DFT results

compound & space group & experiment & theory & result \\
\hline
chalcopyrite copper thiogallate & - & electronic permittivity = 6.15 (chalcopyrite) & RPBE & electronic permittivity 8.84 \\
CaSnTeO6 & P-31c, trigonal & - & DFT (r2SCAN) & electronic permittivity 3.35; ionic permittivity 5.64; refractive index 1.83; birefringence 0.173; reflectance below the gap 0.086; electronic polarisability 12.7 Å³ per formula unit \\
CoSbS & Pbca & - & DFT (r2SCAN) & electronic permittivity 21.0; ionic permittivity 5.43; refractive index 4.58; birefringence 0.074; reflectance below the gap 0.412; electronic polarisability 10.5 Å³ per formula unit \\
Sm2Cu(SO4)2(TeO3)2 & P-1, triclinic & - & hybrid DFT (HSE06) & electronic permittivity 3.28; refractive index 1.81; birefringence 0.113; reflectance below the gap 0.083; electronic polarisability 29.9 Å³ per formula unit \\
MgMnTi(PO4)3 & Cc, monoclinic & - & PBEsol+U & electronic permittivity 3.94; ionic permittivity 7.13; refractive index 1.98; birefringence 0.067; reflectance below the gap 0.109; electronic polarisability 25.6 Å³ per formula unit \\
TeOF2 & P21, monoclinic & - & r²SCAN and r²SCAN+rVV10 & electronic permittivity 3.24; ionic permittivity 8.53; refractive index 1.80; birefringence 0.044; reflectance below the gap 0.082; electronic polarisability 5.97 Å³ per formula unit \\
BaHfN2 & P4/nmm, tetragonal & - & hybrid DFT (HSE06) & electronic permittivity 5.98; refractive index 2.45; birefringence 0.037; reflectance below the gap 0.176; electronic polarisability 10.7 Å³ per formula unit \\
SrCaAg2P2 & P-3m1, trigonal & - & hybrid DFT (HSE06) & electronic permittivity 10.3; refractive index 3.21; birefringence 0.475; reflectance below the gap 0.275; electronic polarisability 23.9 Å³ per formula unit \\